DFT results

* HfZn3AlGa2 [C2/m]: DFT-HSE06 volume of the conventional unit cell 255.1 Å³, number of atoms in the cell 14
* Be₂W₃P₄N₁₂ [#63]: r2SCAN+rVV10 volume of the conventional unit cell 814.0 Å³, number of formula units Z 4